Zr6SiSb2 [P-62m] by r2SCAN => volume of the unit cell 195.7 Å³, number of formula units Z 1
RhZn₂In [I-4m2, tetragonal] by vdW-DF2 => unit-cell volume 141.6 Å³, number of atoms in the cell 8, volume per atom 17.70 Å³